Calculated properties

We ran r²SCAN+rVV10 on amorphous Si0.78B0.12Al0.1O1.89 (remark: a learned potential made the glass; the cells have voids) and found that its harmonic heat capacity (500 K) is 0.995 J/(g K) and its harmonic heat capacity (600 K) is 1.06 J/(g K).
We ran EAM (force field) on TaCo2Ni (space group I-4m2) (+4.5% shear strain between [100] and [001]) and found that its energy relative to the unstrained cell is 7.718 meV/atom and its shear stress is 4.520 GPa.
We ran DFT-HSE06 on CaAu2F8 (space group P4/mcc) and found that its computed least direct gap is 4.30 eV, its computed band gap with spin-orbit coupling is 4.24 eV and its computed least direct gap with spin-orbit coupling is 4.24 eV.
We ran DFT-r2SCAN on Ni3In2Se2 shandite and found that its resistivity rise at 300 K is 0.36 % per K, its resistivity at 77 K is 6.6 μΩ cm, its resistivity of 8nm wire along best of three axes at 300 K is 50 μΩ cm, its current weighted mean free path at 300 K is 5.7 nm, its Drude lifetime at 300 K is 13 fs and its electronic thermal conductivity by Wiedemann Franz at 300 K is 20 W/(m K).
We ran DFT-r2SCAN on ScUS3 (space group Cmcm) (at 300 K) and found that its median free path (heat carriers) is 22 nm, its median speed (heat carriers) is 2.4 km/s and its median lifetime (heat carriers) is 12 ps.
We ran DFT-r2SCAN on Ta3B (space group P-3m1) and found that its energy of formation is -0.20 eV per atom.
We ran DFT-HSE06 on Rb2LiAlF6 (space group R-3m) and found that its computed band gap is 9.80 eV.
When InZrTe (space group I4/mmm) is calculated with DFT-r2SCAN (remark: metallic, and in good metals electrons carry most of the heat), the bulk over shear modulus is 1.75, the longitudinal sound speed is 4.44 km/s, the transverse sound speed is 2.53 km/s, the mean sound speed is 2.81 km/s, the Debye temperature is 289 K and the minimum lattice thermal conductivity is 0.63 W/(m K).
When Ta6O13(TeO3)2 (space group P63/m) is calculated with r²SCAN+rVV10, the hole mass (in the ab plane) is 7.1 m_e and the hole mass (along c) is 0.96 m_e.
We ran r²SCAN+rVV10 on CsHgGeSe3 (space group C2/m) and found that its mean electron mass is 0.48 electron masses.
When Sc7Au2Te2 (space group Imm2) is calculated with DFT-r2SCAN, the electrons per atom (filled shells, Sc 3d) is 1.9, the band centre from the Fermi level (filled shells, Sc 3d) is -1.69 eV, the electrons per atom (filled shells, Au 5d) is 9.5, the band centre from the Fermi level (filled shells, Au 5d) is -5.48 eV, the electrons per atom (filled shells, Te 5s) is 1.7 and the band centre from the Fermi level (filled shells, Te 5s) is -12.71 eV.
We ran r²SCAN+rVV10 on amorphous Ga0.12Te0.88 (remark: a learned potential made the glass; its conductivities tend to be high) and found that its Cahill-Pohl minimum thermal conductivity at 300 K is 0.23 W/(m K), its Cahill-Pohl minimum thermal conductivity at high temperature is 0.24 W/(m K), its longitudinal speed of sound is 2.20 km/s and its transverse speed of sound is 1.21 km/s.
When CuIr2O6 (space group P42/mnm) is calculated with DFT-r2SCAN, the states at Fermi level with spin-orbit coupling is 0.51 per eV per atom and the cohesive energy with spin-orbit coupling is 4.61 eV/atom.
We ran DFT-r2SCAN on K2EuNb5O15 (space group Pbam) and found that its energy of formation is -2.91 eV per atom.
When AlZrSbO6 (space group P4_2nm) is calculated with DFT-r2SCAN, the gap slope with pressure is 14.4 meV/GPa, the computed gap slope with log volume is -3.08 eV, the computed least direct gap slope with log volume is -3.08 eV and the hydrostatic bulk modulus is 213 GPa.
We ran r²SCAN+U on V3MoO6 (space group R3) and found that its largest atomic moment is 1.61 μB, its magnetisation is 0.00 T and its lead of parallel spins over the best other order is -64 meV per magnetic atom.